Simulation summary

We ran optPBE-vdW on monoclinic Br6F3LaLuY in Cm, No. 8 and found that its unit-cell volume (Z = 2) is 726.5 Å³.